First-principles data

compound, space group, case, functional, remark, result
wurtzite AlN, P6_3mc, (C_{N}–Zn_{Al}) defect complex, HSE06 hybrid DFT, C_N–Zn_Al(+4) can rearrange into a lower defect; C_N–Zn_Al(+4) may not be converged; C_N(+4) may not be converged, "binding energy (C_{N}[4+] + Zn_{Al}[0] -> (C_{N}-Zn_{Al})[4+], positive if bound) 3.69 eV"
MgAl2SnO6, R3, -, r2SCAN meta-GGA, -, shear modulus of elasticity 118 GPa; Young's modulus 297 GPa; lateral contraction ratio ν 0.26; theoretical density 5.01 g cm⁻³; bulk modulus −V(∂P/∂V) 201 GPa; universal anisotropic index 0.22
Bi3ScO7, C222_1, -, r2SCAN meta-GGA, -, ε2^inter(0.5 eV) 34; ε2^inter(0.75 eV) 11; ε2^inter(1 eV) 3.2; ε2^inter(1.25 eV) 1.2; ε2^inter(1.5 eV) 1.4; ε2^inter(2 eV) 2.7
Sr2Cu4BiAs3, P-4m2, -, r2SCAN meta-GGA, -, CIELAB lightness L* 66; a* value -4; b* value -7; C*ab 9
Mg4CuIn, C2/c, -, r2SCAN meta-GGA, -, "real part of the dielectric constant at a wavelength of 633 nm -26; optical dielectric constant (imaginary part, 633 nm) 21"
La4Cu6MnS10, P-1, "neutral S vacancy, site 2i at 0.18 0.69 0.92, S-rich", r2SCAN meta-GGA, -, formation energy 2.82 eV
dolomite-type BaTi(BO3)2, R-3, -, r2SCAN meta-GGA, -, size of the Ti NMR quadrupolar coupling CQ 4.49 MHz; frequency of the uppermost Ti NQR line 0.962 MHz; zz component of the B electric-field-gradient tensor in its principal axis system 2.71 ×10²¹ V/m²; ηQ(B) 0.00; size of the B NMR quadrupolar coupling CQ 2.66 MHz; frequency of the uppermost B NQR line 1.33 MHz
Sr5Cr5O14, R-3m, -, r2SCAN+U, -, shear modulus of elasticity 68 GPa
C9H12O5, P-1, -, r2SCAN+rVV10, -, elastic modulus c24 4.2 GPa; elastic modulus c25 1.7 GPa; elastic modulus c26 6.5 GPa; elastic modulus c34 0.1 GPa; elastic modulus c35 -2.5 GPa; elastic modulus c36 -1.9 GPa
AuGe2S2, C2/m, -, r2SCAN+rVV10, elastically unstable, elastic modulus c11 32.5 GPa; elastic modulus c12 19.0 GPa; elastic modulus c13 19.8 GPa; elastic modulus c22 128 GPa; elastic modulus c23 16.9 GPa; elastic modulus c33 79.5 GPa
Fe5Ir3, Cmmm, -, r2SCAN meta-GGA, -, magnetic moment 2.31 μ_B/atom
Sr2CuO2F2, I4/mmm, -, r2SCAN meta-GGA, -, TN 225 K; magnetic ordering temperature in the mean-field approximation 449 K; Curie-Weiss temperature θCW -295 K; spin wave (SW) bandwidth WSW 541 meV; max. magnon speed 170 km/s
Y2FeIr4Ge3, P-4m2, -, r2SCAN meta-GGA, -, n(Y 4d) per atom summed over filled states 2.0; centroid of the occupied Y 4d PDOS (EF = 0) -2.82 eV; n(Fe 3d) per atom summed over filled states 6.5; centroid of the occupied Fe 3d PDOS (EF = 0) -3.38 eV; n(Ir 5d) per atom summed over filled states 8.1; centroid of the occupied Ir 5d PDOS (EF = 0) -3.20 eV
KGeO6I, P312, -, PBEsol0, -, lowest zone-center optical phonon frequency (negative if imaginary) 106.5 1/cm
TiPdAgAl, F-43m, -, r2SCAN meta-GGA, -, calculated E_gap 0.00 eV
C10H10N5O6V, P-1, -, r2SCAN+rVV10, -, energy above the hull (EAH) 200 meV per atom; cohesive energy of the solid 5.10 eV per atom; theoretical density 1.76 g cm⁻³
Zr3Pt2NiGe3, P3m1, biaxially strained by -0.5% in the (11-20) plane, DSH+SOC, -, calculated E_gap 0.85 eV
AgRhS2, P2_1/m, -, r2SCAN meta-GGA, -, Ag root mean square displacement (1D RMSD) at 298 K 0.174 angstrom; Rh root mean square displacement (1D RMSD) at 298 K 0.069 angstrom; S root mean square displacement (1D RMSD) at 298 K 0.078 angstrom
Ti4VMo3C4, R3m, -, vdW-DF-C09, -, density of states within about 0.4 eV of the Fermi energy 0.824 states/eV per atom
Sc3AlO, P6_3/mmc, -, r2SCAN meta-GGA, -, ε2^inter(0.5 eV) 23; ε2^inter(0.75 eV) 24; ε2^inter(1 eV) 27; ε2^inter(1.25 eV) 27; ε2^inter(1.5 eV) 18; ε2^inter(2 eV) 16
Mg2(BO3)F, Pnma, "N_{O}, Wyckoff position 4c at (0.24, 0.25, 0.0), growth conditions giving the defect its lowest formation energy", r2SCAN with HSE06 band edges, -, formation energy in the 0 charge state with the Fermi level at the valence band maximum 2.68 eV; formation energy in the -1 charge state with the Fermi level at the valence band maximum 5.66 eV
ZrN, P6_3/mmc, -, r2SCAN meta-GGA, -, zz component of the Zr electric-field-gradient tensor in its principal axis system -0.40 ×10²¹ V/m²; ηQ(Zr) 0.00; size of the Zr NMR quadrupolar coupling CQ 1.72 MHz; frequency of the uppermost Zr NQR line 0.515 MHz; zz component of the N electric-field-gradient tensor in its principal axis system -1.42 ×10²¹ V/m²; ηQ(N) 0.00
Ba2CaTe3, P-3m1, -, DFT (PBEsol), -, "elastic tensor component C13 26.22 GPa; elastic tensor component C33 52.93 GPa; elastic tensor component C44 27.98 GPa; Hill-averaged Poisson ratio 0.265; speed of sound (longitudinal, polycrystalline) 3.449 km/s; polycrystalline shear wave velocity 1.950 km/s"
melt-quenched amorphous (Hf0.87Zr0.13)O2, -, -, r2SCAN meta-GGA, a learned potential made the glass, total dielectric constant (electronic + ionic) 19.977